1. Mg5Ga6O14 [P-1]: r2SCAN E_form -2.44 eV atom⁻¹
2. monoclinic PtBa2Sb2 [C2/m]: r2SCAN+rVV10 E_form -1.11 eV atom⁻¹